PBE run on ScLuF6 (scandium lutetium fluoride) [P2/m] finished: unit cell volume = 107.3 Å³, number of atoms in the cell = 8
PBEsol run on Au-Cu-Sn compound AuCu2Sn4 [R-3m] finished: unit cell volume (hexagonal axes, Z = 3) = 438.0 Å³
AM05 run on Ba2Mg3Ge (barium magnesium germanide) [R-3m] finished: unit cell volume (hexagonal axes) = 523.1 Å³, number of formula units Z = 3
r²SCAN run on Hf2PtGe2 (hafnium platinum germanide) [C2/m] finished: unit cell volume = 353.9 Å³, number of formula units Z = 4
r2SCAN+rVV10 run on C6H12MnN8O2 [C2/c] finished: unit cell volume (Z = 4) = 1096 Å³
r²SCAN run on KNp3O9 (potassium neptunium oxide) [Pm] finished: unit cell volume (Z = 1) = 231.4 Å³
r2SCAN+rVV10 run on CuAuBr4 (copper gold bromide) [I-4] finished: unit cell volume (Z = 2) = 342.6 Å³
r²SCAN run on YMo2Si2C [P4/mmm] finished: unit cell volume = 93.36 Å³, number of atoms in the cell = 6, volume per atom = 15.56 Å³